Computed values

Formula; Symmetry; Theory; Result
triclinic C8H4FN3O3; #2; r²SCAN+rVV10; "C 2p electron count per atom (filled states) 2.5; centroid of the occupied C 2p PDOS (E_VBM = 0) -5.48 eV; H 1s electron count per atom (filled states) 0.6; centroid of the occupied H 1s PDOS (E_VBM = 0) -6.45 eV; O 2p electron count per atom (filled states) 4.5; centroid of the occupied O 2p PDOS (E_VBM = 0) -3.35 eV"
tetragonal Sc3Mg2Zr; #123; DFT (r2SCAN); "Sc 3d electron count per atom (filled states) 1.9; DOS-weighted average of E − EF over occupied Sc 3d states -0.99 eV; Zr 4d electron count per atom (filled states) 3.3; DOS-weighted average of E − EF over occupied Zr 4d states -1.11 eV"
tetragonal La2RuIr3Si4; #115; DFT (r2SCAN); "La 5d electron count per atom (filled states) 2.2; DOS-weighted average of E − EF over occupied La 5d states -3.05 eV; La 4f electron count per atom (filled states) 0.2; DOS-weighted average of E − EF over occupied La 4f states -2.09 eV; Ru 4d electron count per atom (filled states) 7.5; DOS-weighted average of E − EF over occupied Ru 4d states -2.44 eV"
monoclinic Na2Ag2US4; #12; DFT (r2SCAN); "Ag 4d electron count per atom (filled states) 9.8; centroid of the occupied Ag 4d PDOS (E_VBM = 0) -4.52 eV; U 6d electron count per atom (filled states) 2.4; U 5f electron count per atom (filled states) 2.9; centroid of the occupied U 5f PDOS (E_VBM = 0) -1.00 eV; S 3p electron count per atom (filled states) 4.8"
Li4PtIrO6; C2; DFT (r2SCAN); "Pt 5d electron count per atom (filled states) 7.7; centroid of the occupied Pt 5d PDOS (E_VBM = 0) -4.31 eV; Ir 5d electron count per atom (filled states) 6.7; centroid of the occupied Ir 5d PDOS (E_VBM = 0) -3.33 eV; O 2p electron count per atom (filled states) 5.0; centroid of the occupied O 2p PDOS (E_VBM = 0) -4.16 eV"
rhombohedral Fr2LiAl3F12; #166; DFT (r2SCAN); "Al 3p electron count per atom (filled states) 0.5; centroid of the occupied Al 3p PDOS (E_VBM = 0) -3.55 eV; F 2p electron count per atom (filled states) 5.7; centroid of the occupied F 2p PDOS (E_VBM = 0) -1.76 eV"
orthorhombic LaHfNi2Al4; #38; DFT (r2SCAN); "La 5d electron count per atom (filled states) 2.6; DOS-weighted average of E − EF over occupied La 5d states -2.52 eV; La 4f electron count per atom (filled states) 0.2; DOS-weighted average of E − EF over occupied La 4f states -1.80 eV; Hf 5d electron count per atom (filled states) 3.0; DOS-weighted average of E − EF over occupied Hf 5d states -2.14 eV"
orthorhombic Y2Pd2In; #65; DFT (r2SCAN); "In 5p electron count per atom (filled states) 2.3; DOS-weighted average of E − EF over occupied In 5p states -2.02 eV"
TaNb2O6; P42/mnm; DFT (r2SCAN); "Ta 5d electron count per atom (filled states) 2.4; DOS-weighted average of E − EF over occupied Ta 5d states -7.00 eV; Nb 4d electron count per atom (filled states) 3.0; DOS-weighted average of E − EF over occupied Nb 4d states -4.51 eV; O 2p electron count per atom (filled states) 4.9; DOS-weighted average of E − EF over occupied O 2p states -5.91 eV"
rhombohedral YIn2GaI6; #146; r²SCAN+rVV10; "Ga 4p electron count per atom (filled states) 1.1; I 5p electron count per atom (filled states) 5.3; centroid of the occupied I 5p PDOS (E_VBM = 0) -2.17 eV"
Ca4Bi2O9; P21/c; DFT (r2SCAN); "Bi 6s electron count per atom (filled states) 1.0; centroid of the occupied Bi 6s PDOS (E_VBM = 0) -8.29 eV; Bi 6p electron count per atom (filled states) 1.1; centroid of the occupied Bi 6p PDOS (E_VBM = 0) -3.52 eV; O 2p electron count per atom (filled states) 5.1; centroid of the occupied O 2p PDOS (E_VBM = 0) -1.43 eV"
orthorhombic Y4Pd3Ga; #25; DFT (r2SCAN); "Ga 4p electron count per atom (filled states) 2.5; DOS-weighted average of E − EF over occupied Ga 4p states -1.89 eV"
Y5ScAg6; Cmmm; DFT (r2SCAN); "Y 4d electron count per atom (filled states) 2.2; DOS-weighted average of E − EF over occupied Y 4d states -1.92 eV; Sc 3d electron count per atom (filled states) 1.7; DOS-weighted average of E − EF over occupied Sc 3d states -1.58 eV; Ag 4d electron count per atom (filled states) 9.7; DOS-weighted average of E − EF over occupied Ag 4d states -5.24 eV"
monoclinic NaAg2SbBr8; #10; r²SCAN+rVV10; "Ag 4d electron count per atom (filled states) 9.7; DOS-weighted average of E − EF over occupied Ag 4d states -3.04 eV; Sb 5s electron count per atom (filled states) 1.7; DOS-weighted average of E − EF over occupied Sb 5s states -9.20 eV; Sb 5p electron count per atom (filled states) 2.2; Br 4p electron count per atom (filled states) 5.4"
hexagonal Tb3CuSiSe7; #173; DFT (r2SCAN); "Tb 5d electron count per atom (filled states) 1.8; Cu 3d electron count per atom (filled states) 9.7; centroid of the occupied Cu 3d PDOS (E_VBM = 0) -1.80 eV; Si 3p electron count per atom (filled states) 2.3; Se 4p electron count per atom (filled states) 4.6; centroid of the occupied Se 4p PDOS (E_VBM = 0) -2.65 eV"
monoclinic PbLu2F8; #12; DFT (r2SCAN); "Pb 6s electron count per atom (filled states) 1.9; centroid of the occupied Pb 6s PDOS (E_VBM = 0) -3.94 eV; Pb 6p electron count per atom (filled states) 0.6; centroid of the occupied Pb 6p PDOS (E_VBM = 0) -2.99 eV; Lu 5d electron count per atom (filled states) 1.0; centroid of the occupied Lu 5d PDOS (E_VBM = 0) -3.09 eV"